{"formula": "CaMg(AsO4)F", "sg": "C2/c", "case": "Si on As's site", "xc": "r2SCAN with HSE06 band edges", "remark": "further charges may be stable", "luminescence band width at 300 K for capture of an electron by the defect with charge 0 [eV]": 0.76}
{"formula": "SnS2", "sg": "R-3m, No. 166", "case": "substitutional Ga on the Sn site, Wyckoff 6c, x = 0, y = 0, z = 0.44", "xc": "r2SCAN+rVV10 with HSE06 band edges", "luminescence band width at 300 K for capture of an electron by the defect with charge 0 [eV]": 0.40}
{"formula": "tetragonal YOF", "sg": "P4/nmm, No. 129", "case": "substitutional S on the F site", "xc": "r2SCAN with HSE06 band edges", "luminescence band width at 300 K for capture of an electron by the defect with charge 0 [eV]": 0.68}
{"formula": "rutile HfO2", "sg": "P42/mnm, No. 136", "case": "interstitial Hf", "xc": "r2SCAN with HSE06 band edges", "remark": "further charges may be stable", "emission FWHM at 300 K for hole capture in charge state +3 [eV]": 0.65}
{"formula": "ZnSiAsP", "sg": "I212121", "case": "Si vacancy", "xc": "r2SCAN with HSE06 band edges", "remark": "further charges may be stable", "emission FWHM at 300 K for hole capture in charge state -2 [eV]": 0.19}
{"formula": "Mg5ZnO6", "sg": "C2/m, No. 12", "case": "substitutional Co on the Mg site, Wyckoff position 2a (0, 0, 0)", "xc": "r2SCAN with HSE06 band edges", "remark": "further charges may be stable", "emission FWHM at 300 K for hole capture in charge state -1 [eV]": 0.73}
{"formula": "2H-WTe2", "sg": "P63/mmc", "case": "Te vacancy", "xc": "r2SCAN+rVV10 with HSE06 band edges", "emission FWHM at 300 K for hole capture in charge state -1 [eV]": 0.23}
{"formula": "Ba6SnNb4O18", "sg": "R-3m, No. 166", "case": "Sn-on-Ba antisite defect, Wyckoff 6c, x = 0, y = 0, z = 0.09", "xc": "r2SCAN with HSE06 band edges", "remark": "further charges may be stable", "luminescence band width at 300 K for capture of an electron by the defect with charge +2 [eV]": 0.74}
{"formula": "Ga7AlSb8", "sg": "F-43m", "case": "Sb on Ga's site, site 4a at 0 0 0", "xc": "HSE06", "remark": "further charges may be stable", "luminescence band width at 300 K for capture of an electron by the defect with charge +2 [eV]": 0.20}
{"formula": "antifluorite Na2Se", "sg": "Fm-3m, No. 225", "case": "substitutional O on the Se site", "xc": "r2SCAN+rVV10 with HSE06 band edges", "luminescence band width at 300 K for capture of an electron by the defect with charge +1 [eV]": 0.50}
{"formula": "cristobalite-like BPO4", "case": "substitutional C on the O site", "xc": "r2SCAN with HSE06 band edges", "emission FWHM at 300 K for hole capture in charge state -1 [eV]": 0.88}
{"formula": "Ga2TeSe4", "sg": "I4/m, No. 87", "case": "substitutional Br on the Se site", "xc": "r2SCAN+rVV10 with HSE06 band edges", "emission FWHM at 300 K for hole capture in charge state 0 [eV]": 0.47}